Simulation summary

Formula & System & Method & Binding energy of the two layers [J/m²] \\
\hline
GaSe & nanosheet, bilayer, one layer rotated by 180°, Se directly above Se & DFT (LDA) & 0.065 \\
Bi2Pb2S5 & nanosheet, bilayer, parallel stacking, S over Bi & r2SCAN+rVV10 & 0.270 \\